Task: estimate the r2SCAN+U result for Ni2V4O9 (space group Cc).
Answer: slope of E<sub>g</sub> versus pressure -7.6 meV/GPa, calculated volumetric deformation potential of the energy gap 1.60 eV, calculated volume deformation potential of the minimum direct band gap 1.82 eV, logarithmic derivative of the magnetic moment with respect to volume 0.19 and K 211 GPa

Q: What does r²SCAN give for ZnCuLaAs<sub>2</sub> (space group #156)?
A: The slope of E<sub>g</sub> versus pressure is -24.2 meV/GPa, the calculated volumetric deformation potential of the energy gap is 1.94 eV, the calculated volume deformation potential of the minimum direct band gap is -2.38 eV and the K is 80.2 GPa.

Task: estimate the r²SCAN result for GaBiO<sub>3</sub> (space group #8).
Answer: slope of E<sub>g</sub> versus pressure -33.6 meV/GPa, calculated volumetric deformation potential of the energy gap 2.79 eV, calculated volume deformation potential of the minimum direct band gap 2.60 eV and K 82.9 GPa

Task: estimate the r²SCAN result for Pt<sub>2</sub>La<sub>2</sub>O<sub>5</sub> (space group #84).
Answer: slope of E<sub>g</sub> versus pressure 12.3 meV/GPa, calculated volumetric deformation potential of the energy gap -1.82 eV, calculated volume deformation potential of the minimum direct band gap -2.24 eV and K 148 GPa

Q: What does r²SCAN give for BaIrP<sub>2</sub>O<sub>8</sub> (space group #12)?
A: The slope of E<sub>g</sub> versus pressure is 2.2 meV/GPa, the calculated volumetric deformation potential of the energy gap is -0.14 eV, the calculated volume deformation potential of the minimum direct band gap is 0.28 eV, the logarithmic derivative of the magnetic moment with respect to volume is -0.39 and the K is 63.8 GPa.

Q: What does r2SCAN+U give for WVO<sub>4</sub> (space group #33)?
A: The slope of E<sub>g</sub> versus pressure is -17.5 meV/GPa, the calculated volumetric deformation potential of the energy gap is 4.08 eV, the logarithmic derivative of the magnetic moment with respect to volume is 0.07 and the K is 232 GPa.

Task: estimate the r²SCAN result for CdMg<sub>4</sub>S<sub>5</sub> (space group #156).
Answer: slope of E<sub>g</sub> versus pressure 39.0 meV/GPa, calculated volumetric deformation potential of the energy gap -2.33 eV, calculated volume deformation potential of the minimum direct band gap -2.33 eV and K 59.7 GPa

Task: estimate the r2SCAN+rVV10 result for AlSbSe<sub>3</sub> (space group #36).
Answer: slope of E<sub>g</sub> versus pressure -77.7 meV/GPa, calculated volumetric deformation potential of the energy gap 2.04 eV, calculated volume deformation potential of the minimum direct band gap 2.10 eV and K 26.2 GPa